rhombohedral GeAs₂Te₄ [R-3m], Ge-site vanadium, 1 of 4 replaced by DFT-HSE06 -> calculated largest E_g near the Fermi energy 0.551 eV, calculated E_LUMO − E_HOMO 0.551 eV, total spin magnetic moment of the cell 3 Bohr magnetons, max. atomic spin moment m_s 2.732 Bohr magnetons
In2Al2AsSb3 [P1], neutral Sb-on-As antisite, 32-atom cell by RS-DDH -> calculated largest E_g near the Fermi energy 0.807 eV, calculated E_LUMO − E_HOMO 0.807 eV
orthorhombic Pb₅Sn₃Te₈ [Cmmm], Pb-site Ge (Ge_{Pb}) (site 3 of 3), 1 of 10 replaced by N12 (remark: doubtful: the cells may differ in a second way, such as a distortion that only some of them made, so their differences needn't come from the stated change) -> calculated largest E_g near the Fermi energy 0.378 eV, calculated E_LUMO − E_HOMO 0.378 eV
PbBiPO5 [P-1], As substituting for P, 1 in 6 by DFT-HSE06 -> calculated largest E_g near the Fermi energy 4.634 eV, calculated E_LUMO − E_HOMO 4.634 eV
scheelite-type YVO₄, vanadium-site La (La_{V}), 1 of 4 replaced by PBEsol+U -> calculated largest E_g near the Fermi energy 2.067 eV, calculated E_LUMO − E_HOMO 0.315 eV; vs experiment: undoped YVO4 (I41/amd): band gap 3.7 eV (phosphor host, Eu activated)
trigonal HgZn₅S₆ [P3m1], S-site Bi (Bi_{S}) (site 5 of 6), 1 of 24 replaced by r²SCAN0 -> calculated largest E_g near the Fermi energy 0.839 eV, calculated E_LUMO − E_HOMO 0.000 eV
monoclinic AgGaSTe [Cc], Ga-site Zn (Zn_{Ga}), 1 of 8 replaced by optB88-vdW -> calculated largest E_g near the Fermi energy 0.718 eV, calculated E_LUMO − E_HOMO 0.000 eV
triclinic K₂MoO₃S [P-1], S-site F (F_{S}), 1 of 4 replaced by DFT-HSE06 -> calculated largest E_g near the Fermi energy 2.302 eV, calculated E_LUMO − E_HOMO 1.986 eV, total spin magnetic moment of the cell 1 Bohr magnetons, max. atomic spin moment m_s 0.396 Bohr magnetons
monoclinic CsRb₄F₅ [C2/m] by r²SCAN0 -> calculated largest E_g near the Fermi energy 8.526 eV, calculated E_LUMO − E_HOMO 8.526 eV
orthorhombic BaTiO₃, Ti-site Zr (Zr_{Ti}), Zr doping level: 25% by DFT-HSE06 (remark: doubtful: the cells may differ in a second way, such as a distortion that only some of them made, so their differences needn't come from the stated change) -> calculated largest E_g near the Fermi energy 4.237 eV, calculated E_LUMO − E_HOMO 4.237 eV; vs experiment: undoped BaTiO3 (tetragonal, P4mm): band gap 3.3 eV
wolframite InTaO₄, Ta-site Co (Co_{Ta}), 1 of 4 replaced by DFT-HSE06 -> calculated largest E_g near the Fermi energy 2.088 eV, calculated E_LUMO − E_HOMO 2.088 eV, total spin magnetic moment of the cell 2 Bohr magnetons, max. atomic spin moment m_s 0.673 Bohr magnetons
In3Al3As2Sb4 [Cm], Te substituting for Sb (site 4 of 4), 6.25% Te by DFT-HSE06 -> calculated largest E_g near the Fermi energy 0.496 eV, calculated E_LUMO − E_HOMO 0.000 eV